We ran r2SCAN+rVV10 on BaSr3Sb2O in I4mm, tetragonal and found that its hole effective mass in the ab plane is 0.25 m_e and its hole mass parallel to the c-axis is 9.7 m_e.

When the lithium indium neptunium bromide LiInNpBr6 in P-31c, trigonal is calculated with r2SCAN+rVV10, the hole effective mass in the ab plane is 1.4 m_e and the hole mass parallel to the c-axis is 1.2 m_e.

We ran DFT (r2SCAN) on the strontium bismuth oxide SrBi2O6 in P63/mcm, hexagonal and found that its hole effective mass in the ab plane is 3.7 m_e and its hole mass parallel to the c-axis is 1.1 m_e.

When the thallium strontium indium chloride TlSrInCl6 in P-31c, trigonal is calculated with r2SCAN+rVV10, the hole effective mass in the ab plane is 1.6 m_e and the hole mass parallel to the c-axis is 0.95 m_e.

We ran r2SCAN+rVV10 on the thallium beryllium tin selenide Tl2BeSnSe4 in I-4, tetragonal and found that its hole effective mass in the ab plane is 0.45 m_e and its hole mass parallel to the c-axis is 0.80 m_e.

When the thallium manganese bromide TlMnBr4 in P-1, triclinic is calculated with r2SCAN+U+rVV10, the hole mass 12° off the c-axis is 0.38 m_e, the m* of holes at 12° from the a-axis is 2.9 m_e and the mh* (3° from b*) is 20 m_e.

We ran DFT (r2SCAN) on AgCuS (silver copper sulfide) in Cmcm, orthorhombic and found that its a-axis hole effective mass is 0.24 m_e, its hole effective mass along [010] is 0.81 m_e and its hole mass parallel to the c-axis is 2.5 m_e.

When the potassium cerium neptunium nitride K2CeNpN4 in P2/m, monoclinic is calculated with DFT (r2SCAN), the m* of holes at 14° from the a-axis is 1.5 m_e, the hole effective mass along [010] is 4.4 m_e and the hole effective mass at 14 degrees from the direction perpendicular to the ab plane is 7.0 m_e.

When K2SiO2S in P-1, triclinic is calculated with DFT (r2SCAN), the hole mass 24° off the c-axis is 3.2 m_e, the mh* at 20° from [1−10] is 4.7 m_e and the mh* at 13° from [11−1] is 27 m_e.

When benitoite-type BaTiSi3O9 is calculated with DFT (r2SCAN), the hole effective mass in the ab plane is 7.2 m_e and the hole mass parallel to the c-axis is 1.2 m_e.

We ran DFT (r2SCAN) on ZrO(SeO4) in C2/c, monoclinic and found that its hole mass parallel to the c-axis is 0.23 m_e.

We ran r2SCAN+rVV10 on Ba2Sb4SiS10 in P42/mbc, tetragonal and found that its hole effective mass in the ab plane is 1.2 m_e and its hole mass parallel to the c-axis is 0.76 m_e.

We ran r2SCAN+rVV10 on C5H6O3 in P212121, orthorhombic and found that its a-axis hole effective mass is 6.8 m_e and its hole mass parallel to the c-axis is 44 m_e.

When Ba2P6O17 in P21, monoclinic is calculated with DFT (r2SCAN), the hole mass 2° off the c-axis is 26 m_e and the hole effective mass along [010] is 49 m_e.

We ran r2SCAN+U on the lanthanum manganese chromium oxide La2MnCrO6 in P-1, triclinic and found that its hole effective mass along [110] is 0.69 m_e, its mh* at 11° from [1−10] is 4.6 m_e and its hole mass 11° off the c-axis is 6.1 m_e.

We ran DFT (r2SCAN) on K7CaLu2B15O30 in R32, rhombohedral and found that its hole effective mass in the ab plane is 4.3 m_e and its hole mass parallel to the c-axis is 4.6 m_e.

When CsLiSeO3·2H2O in Cm, monoclinic is calculated with DFT (r2SCAN), the hole mass 3° off the c-axis is 1.8 m_e and the hole effective mass mh* at 3° from the (100) normal is 22 m_e.

We ran DFT (r2SCAN) on CeGdZn2As2O2 in P4mm and found that its hole effective mass in the ab plane is 10 m_e and its hole mass parallel to the c-axis is 26 m_e.

When the lanthanum gadolinium zirconium oxide LaGdZr2O7 in Imma, orthorhombic is calculated with DFT (r2SCAN), the hole effective mass along [010] is 1.9 m_e, the hole mass parallel to the c-axis is 2.1 m_e and the a-axis hole effective mass is 2.1 m_e.

We ran DFT (r2SCAN) on the barium zinc platinum oxide Ba3ZnPtO6 in R-3c, rhombohedral and found that its hole effective mass in the ab plane is 6.0 m_e and its hole mass parallel to the c-axis is 1.3 m_e.

When the cesium manganese neptunium selenide Cs2MnNp2Se6 in C2/m, monoclinic is calculated with r2SCAN+rVV10, the hole effective mass mh* at 14° from the (100) normal is 15 m_e, the hole effective mass along [010] is 16 m_e and the hole mass 14° off the c-axis is 32 m_e.

We ran r2SCAN+rVV10 on the barium strontium aluminum phosphide BaSr2Al2P4 in C2/m, monoclinic and found that its hole mass 10° off the c-axis is 0.37 m_e, its hole effective mass along [010] is 0.52 m_e and its hole effective mass mh* at 10° from the (100) normal is 1.2 m_e.

When Ca2GaAlO5 in Cmc21 is calculated with DFT (r2SCAN), the hole mass parallel to the c-axis is 1.6 m_e, the a-axis hole effective mass is 6.8 m_e and the hole effective mass along [010] is 9.3 m_e.

We ran DFT (r2SCAN) on the barium indium oxide Ba4In6O13 in Iba2, orthorhombic and found that its hole mass parallel to the c-axis is 0.42 m_e and its a-axis hole effective mass is 0.50 m_e.